Computed values

Crystal  Symmetry  Case  Functional  Result
NaRh2Sn  P63/mmc  no spin  r²SCAN  volume 23.4 Å³/atom
tetragonal Ir₅CrSc₂B₂  P4/mbm, #127  -  r²SCAN  bulk modulus 245 GPa